Calculated properties

We ran r2SCAN meta-GGA on monoclinic Li$_{3}$Cr$_{2}$TiSe$_{6}$ (lithium chromium titanium selenide) in C2/m, no. 12 and found that its nearest-neighbour Cr–Se distance is 2.56 Å, its nearest-neighbour Ti–Se distance is 2.61 Å and its nearest-neighbour Li–Se distance is 2.69 Å.
We ran r²SCAN with HSE06 band edges on the Ga self-interstitial (Ga$_{i}$) in perovskite YGaO$_{3}$ (remark: further charges may be stable) and found that its unpaired-electron count n$_{unp}$ at a net charge of +3 is 0.00, its unpaired-electron count n$_{unp}$ at a net charge of +2 is 1 and its unpaired-electron count n$_{unp}$ at a net charge of +1 is 0.00.
When cubic TaIr$_{3}$(110) deposited on rhombohedral LaAlO$_{3}$(10$\bar{1}$4) is calculated with r²SCAN+rVV10 (remark: this method failed a lab check: work of separation), the work of separation W$_{sep}$ is 2.65 J/m².
When monoclinic BaGaAlO$_{4}$ (barium gallium aluminum oxide) in C2, no. 5 is calculated with r2SCAN meta-GGA, the ⟨q$_{Bader}$⟩(Ba) is 1.64 e, the ⟨q$_{Bader}$⟩(Ga) is 1.91 e, the ⟨q$_{Bader}$⟩(Al) is 2.56 e and the ⟨q$_{Bader}$⟩(O) is -1.53 e.
When tetragonal LiGe (lithium germanide) in I4$_{1}$/a, no. 88 is calculated with r2SCAN meta-GGA (remark: metallic, and in good metals electrons carry most of the heat), the Pugh's ratio B/G is 1.61, the longitudinal wave velocity is 4.59 km/s, the S-wave velocity V$_{S}$ is 2.68 km/s, the average sound velocity is 2.97 km/s, the T$_{D}$ is 344 K and the amorphous limit of the lattice thermal conductivity is 0.84 W/m-K.
We ran r2SCAN meta-GGA on phosgenite-type lead bromocarbonate and found that its vibrational free energy at 50 K is 61 meV/atom, its vibrational free energy at 100 K is 54 meV/atom, its vibrational free energy at 200 K is 30 meV/atom, its vibrational free energy at 298 K is -3 meV/atom, its vibrational free energy at 600 K is -140 meV/atom and its vibrational free energy at 1000 K is -376 meV/atom.
When tetragonal intermetallic NbV$_{4}$Cr$_{5}$ in P4/mmm, no. 123 is calculated with r2SCAN meta-GGA, the DOS at the Fermi level is 0.97 per eV per atom.
When YRu2Ge2 in I4/mmm is calculated with HISS, the frequency of the lowest Γ-point optical mode (negative values denote imaginary frequencies) is 117.7 1/cm.
We ran DFT (PBEsol) on Mn2Ni3AlS8 in R-3m and found that its formation energy per atom is -0.59 eV per atom.
When triclinic ZnIn$_{2}$SeS$_{3}$ in P1, no. 1 is calculated with r²SCAN+rVV10, the energy above the convex hull is 25 meV/atom, the atomisation energy per atom is 3.49 eV per atom and the ρ is 4.56 g/cc.
When tetragonal Ba$_{2}$Zn$_{2}$GeSi in P4mm, no. 99 is calculated with r2SCAN meta-GGA (remark: metallic, and in good metals electrons carry most of the heat), the Pugh's ratio B/G is 1.38, the longitudinal wave velocity is 3.53 km/s, the S-wave velocity V$_{S}$ is 2.14 km/s, the average sound velocity is 2.37 km/s, the T$_{D}$ is 238 K and the amorphous limit of the lattice thermal conductivity is 0.49 W/m-K.
When Ba2SmSbO6 in Fm-3m is calculated with HSE06 hybrid DFT (remark: 4f levels left out), the theoretical minimum direct energy gap is 5.71 eV, the theoretical band gap including spin-orbit coupling is 5.70 eV and the theoretical direct band gap with SOC is 5.70 eV.
We ran HSE06 hybrid DFT on orthorhombic intermetallic VRh in Cmmm, no. 65 (uniaxial [001] strain of -0.8%) and found that its frequency of the lowest Γ-point optical mode (negative values denote imaginary frequencies) is 155.2 1/cm.
We ran r²SCAN+rVV10 on tetragonal ZnInAlSe$_{4}$ (zinc indium aluminum selenide) in I$\bar{4}$, no. 82 (at 300 kelvin) and found that its lattice contribution to the thermal conductivity parallel to a is 6.1 W/m-K, its LTC along the b-axis is 6.1 W/m-K and its lattice thermal conductivity along the c axis is 7.4 W/m-K.
We ran r²SCAN with HSE06 band edges on a substitutional Ba impurity at the Rb site (Ba$_{Rb}$) in orthorhombic Rb$_{4}$Mg$_{3}$H$_{10}$ (rubidium magnesium hydride) in Cmce, no. 64 (8f (0, 0.04, 0.36), at equilibrium with the competing phases the host would decompose into) (remark: further charges may be stable) and found that its formation energy (charge +1, Fermi level at VBM) is -2.67 eV and its formation energy (charge -1, Fermi level at VBM) is 5.81 eV.
We ran r²SCAN with HSE06 band edges on a substitutional P impurity at the S site (P$_{S}$) in chalcopyrite silver aluminum sulfide and found that its emission FWHM at 300 K for electron capture in charge state 0 is 0.28 eV.
We ran r²SCAN+rVV10 on melt-quenched amorphous Sb$_{35}$Se$_{65}$ and found that its isochoric specific heat capacity from harmonic phonons at 500 K is 0.262 J g⁻¹ K⁻¹ and its isochoric specific heat capacity from harmonic phonons at 600 K is 0.263 J g⁻¹ K⁻¹.
When rhombohedral intermetallic ZnNi$_{5}$ in R32, no. 155 is calculated with MS-B86bl (remark: doubtful: it includes the strain energy of another functional's geometry), the formation energy per atom is -0.03 eV per atom.
We ran r²SCAN+rVV10 on monoclinic Cs$_{2}$CdO$_{2}$ (cesium cadmium oxide) in C2/m, no. 12 and found that its electron DOS mass m$_{de}$ is 0.55 m0, its conduction band effective density of states N$_{c}$ at 300 K is 1e+19 cm⁻³, its gap to the next-higher conduction band is 1.53 eV, its effective hole mass is 4.5 m0, its hole density-of-states effective mass is 7.6 m0 and its hole effective density of states (Nv) at 300 K is 5.3e+20 cm⁻³.
When monoclinic Sr$_{7}$W$_{4}$O$_{19}$ (strontium tungsten oxide) in C2/m, no. 12 is calculated with r2SCAN meta-GGA, the energy above the convex hull is 4 meV/atom, the atomisation energy per atom is 6.23 eV per atom, the ρ is 6.91 g/cc and the formation enthalpy with spin-orbit coupling is -2.943 eV per atom.
When a neutral O vacancy (V$_{O}$) (on the site with bonds of Ga 1.89, Ga 1.89, Zn 2.00, Zn 2.34 Å) in ordered crystalline IGZO (neutral) is calculated with r2SCAN meta-GGA (remark: this method missed its lab check), the formation energy relative to ½ O$_{2}$(g) is 4.61 eV.
We ran r2SCAN meta-GGA on orthorhombic intermetallic BaSrZn$_{4}$ in Imm2, no. 44 and found that its plasma frequency ω$_{p}$ is 3.23 eV, its Fermi-surface rms average of v$_{F}$ is 4.38 ×10⁵ m/s, its ρ$_{0}$ × λ is 25.2 ×10⁻¹⁶ Ω m², its smallest intraband plasma frequency is 2.99 eV, its Drude plasma energy (maximum over directions) is 3.62 eV and its resistivity × MFP along the best axis is 21.2 ×10⁻¹⁶ Ω m².
When orthorhombic CoSBr in Pmmn, no. 59 is calculated with r²SCAN+rVV10 shifted to the HSE06 gap, the η$_{max}$ of an ideal 0.5 μm thick solar cell (direct transitions only) is 27.4 %.
We ran r²SCAN+rVV10 on the (0001) surface of 2H-NbS2 in P63/mmc and found that its surface ionisation energy is 6.34 eV.
We ran r²SCAN+rVV10 on monoclinic C$_{16}$H$_{16}$ in P2$_{1}$/c, no. 14 and found that its energy above the convex hull is 90 meV/atom, its atomisation energy per atom is 5.09 eV per atom and its ρ is 1.32 g/cc.
We ran r²SCAN+U on rhombohedral Sr$_{3}$Mn$_{2}$O$_{8}$ (strontium manganese oxide) in R$\bar{3}$m, no. 166 and found that its nearest-neighbour Mn–O distance is 1.67 Å and its nearest-neighbour Sr–O distance is 2.42 Å.
When monoclinic Sr$_{8}$RhSi$_{2}$O$_{14}$ in C2, no. 5 is calculated with r2SCAN meta-GGA, the vibrational free energy at 50 K is 61 meV/atom, the vibrational free energy at 100 K is 59 meV/atom, the vibrational free energy at 200 K is 46 meV/atom, the vibrational free energy at 298 K is 26 meV/atom, the vibrational free energy at 600 K is -74 meV/atom and the vibrational free energy at 1000 K is -261 meV/atom.
We ran DFT-LDA on rhombohedral magnesium hafnate (MgHfO$_{3}$) in R3c, no. 161 and found that its theoretical smallest valence-to-conduction band gap at the same k-point is 5.309 eV.
We ran r2SCAN meta-GGA on K3AmSb2O6 in P-3m1 and found that its V/N is 19.5 Å^3/atom.
When In2Ga2PAs3 in P3m1 (+1.2% uniaxial strain along [0001]) is calculated with PET-OMAD-S (machine-learned potential), the strain-induced change in total energy is 1.307 meV/atom and the tension-positive uniaxial stress is 1.385 GPa.
When ZnMn2O4 in I41/a is calculated with r²SCAN+U, the valence-band separation E$_{v1}$ − E$_{v2}$ within the VBM spin channel is 0.06 eV.
We ran DFT-LDA on trigonal CsZnBiBr$_{6}$ (cesium zinc bismuth bromide) in P312, no. 149 and found that its V/N is 36.3 Å^3/atom.